Computed values

Task: estimate the PET-OMAD-S (machine-learned potential) result for ZnAl intermetallic (space group Cmmm).
Answer: unit cell volume 63.45 Å³ and number of atoms in the cell 4

Q: What does DFT (PBEsol) give for indium gallium oxide (InGaO₃) (space group R3c)?
A: The volume of the conventional unit cell (hexagonal axes, 30 atoms) is 331.9 Å³.

Q: What does TM give for KAuC2 (space group P4/mmm)?
A: The unit cell volume (Z = 1) is 90.78 Å³.

Task: estimate the PBEsol+U result for GeMg₂P₄Si (space group I4̄).
Answer: conventional cell volume 340.9 Å³, number of formula units Z 2 and volume per atom 21.30 Å³

Q: What does DFT (r2SCAN) give for lead cadmium niobium oxide (Pb₃CdNb₂O₉) (space group Cm)?
A: The unit cell volume is 440.4 Å³ and the number of atoms in the cell is 30.

Task: estimate the WC result for half-Heusler AsIrTi.
Answer: unit cell volume (12 atoms) 204.0 Å³

Q: What does r2SCAN-L give for Zr3Pt (space group Pm-3n)?
A: The unit cell volume (Z = 2) is 162.5 Å³.

Q: What does PET-OMat-S (machine-learned potential) give for As₆BGa₅ (space group P3m1)?
A: The conventional cell volume (Z = 1) is 265.5 Å³ and the volume per atom is 22.13 Å³.